Crystal  Space group  Theory  Result
face-centered cubic Pb  -  PET-OMat-S (machine-learned potential)  unit cell volume (4 atoms) 130.0 Å³; volume per atom 32.51 Å³
UO2Cl2  Pnma, #62  r2SCAN  unit cell volume (20 atoms) 431.2 Å³; volume per atom 21.56 Å³
Y2ScZn2  P4/mbm, #127  r2SCAN  unit cell volume 237.9 Å³; number of formula units Z 2
SbOCl9  R3, #146  r²SCAN+D4  unit cell volume (hexagonal axes, 33 atoms) 877.5 Å³